With r²SCAN, we obtain for Zr3Si (Pm-3m, cubic) a unit-cell volume (4 atoms) of 79.72 Å³ and a volume per atom of 19.93 Å³.
Calculations on Ni3W4 (Fmm2, orthorhombic) with PET-OMat-S (machine-learned potential) yield a cell volume V (Z = 4) of 390.4 Å³.
With r²SCAN, we obtain for CrMg3N3 (Cmcm, orthorhombic) a volume of the unit cell (Z = 4) of 324.8 Å³.
With r²SCAN, we obtain for TaFeLaCaO6 (Pc, monoclinic) a unit-cell volume of 249.8 Å³ and a number of atoms in the cell of 20.
With HISS+SOC, we obtain for TiCo2Si2 (I4/mmm, tetragonal) a unit cell volume of 121.5 Å³ and a number of atoms in the cell of 10.
With LAK, we obtain for B2 CoAl (Pm-3m) a cell volume (Z = 1) of 23.09 Å³ and a volume per atom of 11.55 Å³.
With r²SCAN, we obtain for Rh3Sr2Ge5 (Ibam, orthorhombic) a cell volume V (Z = 4) of 756.4 Å³.
With r²SCAN, we obtain for Ir7Er3CaSi7 (P4/nmm, tetragonal) a volume of the conventional unit cell of 603.4 Å³ and a number of atoms in the cell of 36.